Calculated properties

r2SCAN+rVV10 predicts that LaYS2 [P4/mmm, No. 123] has a V/N of 23 Å^3/atom. r2SCAN+U predicts that NiSc2O5 [C2/c] has a V/N of 10 Å^3/atom. r2SCAN+U+rVV10 predicts that NaCa6MnW8O32 [P1, No. 1] has a V/N of 12 Å^3/atom. r2SCAN gives Mg3Zr5 [Pmm2] a V/N of 23 Å^3/atom.